Computed values

Compound; Space group; Functional; Result
tetragonal Zr₄MnZn₃; P4/mmm; DFT-r2SCAN; "bare Drude plasma energy 2.85 eV; lowest bare plasma energy over all polarisations 1.74 eV; first (lowest) plasmon energy 15.37 eV; absorptance averaged over the solar spectrum in the opaque limit 45 %; daylight transmission at 10 nm thickness 23 %; width of the hyperbolic region 0.00 eV"
tetragonal Au₂NbGa; P4/mmm; DFT-r2SCAN; "bare Drude plasma energy 6.38 eV; lowest bare plasma energy over all polarisations 5.10 eV; first (lowest) plasmon energy 12.86 eV; LSPR quality factor −ε′/ε″ (λ = 633 nm) 0.14; absorptance averaged over the solar spectrum in the opaque limit 34 %; daylight transmission at 10 nm thickness 19 %"
tetragonal Ca₃YGa₄; P4/mmm; DFT-r2SCAN; "bare Drude plasma energy 5.26 eV; lowest bare plasma energy over all polarisations 5.07 eV; first (lowest) plasmon energy 11.55 eV; LSPR quality factor −ε′/ε″ (λ = 633 nm) 0.17; absorptance averaged over the solar spectrum in the opaque limit 36 %; daylight transmission at 10 nm thickness 23 %"
orthorhombic Sc₉Ni₅Ge₈; Immm; DFT-r2SCAN; "bare Drude plasma energy 2.34 eV; lowest bare plasma energy over all polarisations 1.43 eV; first (lowest) plasmon energy 16.62 eV; absorptance averaged over the solar spectrum in the opaque limit 49 %; daylight transmission at 10 nm thickness 31 %; width of the hyperbolic region 0.00 eV"
orthorhombic Ba₃PdGa₃; Cmcm; DFT-r2SCAN; "bare Drude plasma energy 2.30 eV; lowest bare plasma energy over all polarisations 1.90 eV; first (lowest) plasmon energy 9.69 eV; absorptance averaged over the solar spectrum in the opaque limit 49 %; daylight transmission at 10 nm thickness 30 %; width of the hyperbolic region 0.00 eV"
rhombohedral BaRhPt₂In₄; R3̄m; DFT-r2SCAN; "bare Drude plasma energy 4.40 eV; lowest bare plasma energy over all polarisations 2.21 eV; first (lowest) plasmon energy 11.17 eV; LSPR quality factor −ε′/ε″ (λ = 633 nm) 0.35; absorptance averaged over the solar spectrum in the opaque limit 43 %; daylight transmission at 10 nm thickness 40 %"
rhombohedral La₃Pd₂Au; R3̄c; DFT-r2SCAN; "bare Drude plasma energy 2.61 eV; lowest bare plasma energy over all polarisations 2.30 eV; first (lowest) plasmon energy 10.93 eV; LSPR quality factor −ε′/ε″ (λ = 633 nm) 0.59; absorptance averaged over the solar spectrum in the opaque limit 42 %; daylight transmission at 10 nm thickness 37 %"
orthorhombic Sc₃Au₄Zn₂; Amm2; DFT-r2SCAN; "bare Drude plasma energy 3.48 eV; lowest bare plasma energy over all polarisations 2.79 eV; first (lowest) plasmon energy 11.92 eV; LSPR quality factor −ε′/ε″ (λ = 633 nm) 0.27; absorptance averaged over the solar spectrum in the opaque limit 39 %; daylight transmission at 10 nm thickness 27 %"
HfZrC; P3m1; DFT-r2SCAN; "bare Drude plasma energy 3.68 eV; lowest bare plasma energy over all polarisations 2.54 eV; first (lowest) plasmon energy 7.02 eV; absorptance averaged over the solar spectrum in the opaque limit 53 %; daylight transmission at 10 nm thickness 45 %; width of the hyperbolic region 0.00 eV"
orthorhombic SrPd₅In₇; Imm2; DFT-r2SCAN; "bare Drude plasma energy 3.74 eV; lowest bare plasma energy over all polarisations 3.29 eV; first (lowest) plasmon energy 11.67 eV; LSPR quality factor −ε′/ε″ (λ = 633 nm) 0.59; absorptance averaged over the solar spectrum in the opaque limit 34 %; daylight transmission at 10 nm thickness 30 %"
La2Ag3AuSn4; P-4m2; DFT-r2SCAN; "bare Drude plasma energy 4.05 eV; lowest bare plasma energy over all polarisations 3.27 eV; first (lowest) plasmon energy 11.85 eV; LSPR quality factor −ε′/ε″ (λ = 633 nm) 0.04; absorptance averaged over the solar spectrum in the opaque limit 42 %; daylight transmission at 10 nm thickness 24 %"
hexagonal Cu₆ZnSi; P6̄m2; DFT-r2SCAN; "bare Drude plasma energy 6.99 eV; lowest bare plasma energy over all polarisations 6.37 eV; first (lowest) plasmon energy 14.00 eV; LSPR quality factor −ε′/ε″ (λ = 633 nm) 1.6; absorptance averaged over the solar spectrum in the opaque limit 25 %; daylight transmission at 10 nm thickness 36 %"